HSE06 run on HgMn5Cl12 (space group C2/m) finished: largest magnitude of the magnetisation integrated over one Mn-centred atomic sphere = 4.52 μ_B
r2SCAN + SOC run on Mg3SeS2 (space group Immm), electrons finished: peak thermoelectric power factor per relaxation time at 300 K = 7.5 ×10¹⁰ W/(m K² s), peak thermoelectric power factor per relaxation time at 600 K = 21 ×10¹⁰ W/(m K² s), peak thermoelectric power factor per relaxation time at 900 K = 38 ×10¹⁰ W/(m K² s)
HSE06+BSE run on C14H10N4O4 (space group P-1), at 1.5 GPa finished: ground-state direct-exciton binding energy = 2.734 eV
r2SCAN run on Ta12Li3O31 (space group Pm) finished: mean Li Bader volume = 3.6 Å³, mean Ta Bader volume = 9.9 Å³, mean O Bader volume = 14.7 Å³
r2SCAN run on Al6PdCuSr2 (space group Amm2) finished: ρ = 4.096 g cm⁻³, average nearest-neighbor distance ⟨dNN⟩ = 2.671 Å, a-axis length = 6.104 Å, b-axis length = 6.097 Å, cell parameter along the c axis = 11.05 Å, average nearest-neighbor distance around Pd (CN = 5) = 2.555 Å
HSE06 run on ordered K0.5Na0.5BiCl4 (space group P2/m) finished: theoretical minimum vertical gap between the valence and conduction bands = 3.38 eV, theoretical band gap in the presence of spin-orbit coupling = 2.77 eV, theoretical lowest direct energy gap with spin–orbit effects = 2.77 eV
HSE06 + SOC run on SrAgScS3 (space group P21/m), electrons finished: thermoelectric power at 300 K and a carrier density of 1e+18 cm⁻³ = -441 μV K⁻¹, thermoelectric power at 300 K and a carrier density of 1e+19 cm⁻³ = -248 μV K⁻¹, thermoelectric power at 300 K and a carrier density of 1e+20 cm⁻³ = -91 μV K⁻¹, thermoelectric power at 300 K and a carrier density of 1e+21 cm⁻³ = -19 μV K⁻¹
r2SCAN+rVV10 run on Mo3VSe8 (space group P-6m2), at 600 K finished: phonon frequency below which 50% of the heat is carried for a grain size of 100 nm = 81 cm⁻¹, phonon frequency below which 90% of the heat is carried for a grain size of 100 nm = 137 cm⁻¹
r2SCAN+rVV10 run on SnCl4·3H2O (space group P21/c) finished: distance between the nearest oxygen and hydrogen atoms = 0.97 Å, distance between the nearest tin and oxygen atoms = 2.14 Å, distance between the nearest hydrogen and chlorine atoms = 2.18 Å, distance between the nearest tin and chlorine atoms = 2.36 Å
r2SCAN+rVV10 run on GaTl5Br6 (space group C2/m) finished: theoretical minimum vertical gap between the valence and conduction bands = 2.10 eV, theoretical band gap in the presence of spin-orbit coupling = 1.90 eV
r2SCAN run on Ca2Au4ZnAl3 (space group P-4m2) finished: mean Ca Bader volume = 14.4 Å³, mean Au Bader volume = 32.3 Å³, mean Zn Bader volume = 15.6 Å³, mean Al Bader volume = 9.3 Å³
r2SCAN+rVV10 run on BaTe (space group P63/mmc), electron trapped by its own lattice distortion (remark: no self-trapped carrier was found) finished: self-trapping energy = 0.00 eV
r2SCAN run on In5TlS7 (space group P21/m) finished: EFG tensor eigenvalue Vzz for Tl = 5.47 ×10²¹ V/m², asymmetry parameter η of the Tl EFG tensor = 0.19
r2SCAN+U run on FeSrTeO6 (space group C2) finished: magnetisation μ0M = 0.38 T
r2SCAN+rVV10 run on non-crystalline GaZnOx (Ga:Zn = 50:50) (remark: a learned potential made the glass) finished: harmonic heat capacity at 100 K = 0.223 J g⁻¹ K⁻¹, harmonic heat capacity at 150 K = 0.321 J g⁻¹ K⁻¹, harmonic heat capacity at 200 K = 0.396 J g⁻¹ K⁻¹, harmonic heat capacity at 250 K = 0.452 J g⁻¹ K⁻¹, harmonic heat capacity at 300 K = 0.493 J g⁻¹ K⁻¹, harmonic heat capacity at 400 K = 0.546 J g⁻¹ K⁻¹
r2SCAN+U shifted to the HSE06 gap run on ZrMn2Sr3O9 (space group P-3m1) finished: refractive index n (λ → ∞) = 2.27, clamped-ion dielectric permittivity ε(∞) = 5.16, refractive index at 589 nm = 2.38, birefringence Δn at long wavelengths = 0.005, 589 nm birefringence = 0.005, Abbe number = 14
r2SCAN+rVV10 run on NbSeSBr2 (space group P-1) finished: electron band mass = 1.80 m_0
HSE06 run on ordered Cd0.8Zn0.2Se (space group R3m), F replacing Se, site 3a at 0 0 0.65 finished: (0/+) thermodynamic transition level above the valence band edge = 1.55 eV, (0/+) thermodynamic transition level below the conduction band edge = 0.02 eV
HSE06 run on cuprite (Cu2O), Cl replacing O neighboring Mg replacing Cu (remark: Cl_O–Mg_Cu can rearrange into a lower defect; the host may rearrange around Cl_O(-1)) finished: Eb (Cl(O)′ + Mg(Cu)^× -> (Cl(O)–Mg(Cu))′, > 0 is attractive) = 0.72 eV
r2SCAN+rVV10 run on BeN4H12Cl2 (space group Pna21) finished: EFG tensor eigenvalue Vzz for Be = 0.047 ×10²¹ V/m², asymmetry parameter η of the Be EFG tensor = 0.69, Be quadrupolar coupling constant CQ (absolute value) = 0.061 MHz, highest nuclear quadrupole resonance frequency of beryllium = 0.033 MHz
r2SCAN + SOC run on Lu2Te3 (space group Fddd) finished: spin splitting of the valence band = 0.00 meV, α (VB spin splitting) = 0.00 eV Å, energy separation of the spin-split conduction bands = 0.00 meV, spin-splitting strength α in the conduction band = 0.00 eV Å
r2SCAN run on Nb2Cu3O8 (space group P-1) finished: lattice vibrational free energy at 50 K = 66 meV/atom, lattice vibrational free energy at 100 K = 64 meV/atom, lattice vibrational free energy at 200 K = 55 meV/atom, lattice vibrational free energy at 298 K = 38 meV/atom, lattice vibrational free energy at 600 K = -49 meV/atom, lattice vibrational free energy at 1000 K = -220 meV/atom
r2SCAN run on MoLaN3 (space group R3c) finished: max. EO coefficient rij = 17.9 pm/V, largest EO figure of merit n³r = 662 pm/V, maximum n³r/ε with ε along the applied field = 15.8 pm/V
r2SCAN+U run on YUSi2O8 (space group I-4m2) finished: mean Y Bader volume = 11.5 Å³, mean U Bader volume = 14.4 Å³, mean Si Bader volume = 2.8 Å³, mean O Bader volume = 14.3 Å³